Calculated properties

We ran BEEF-vdW on Y2ZnIn (I4/mmm) and found that its unit cell volume is 201.0 Å³ and its number of atoms in the cell is 8.

We ran PBEsol on tetragonal Au1 Na1 S2 (I4₁/amd, tetragonal) and found that its cell volume is 306.2 Å³ and its number of formula units Z is 4.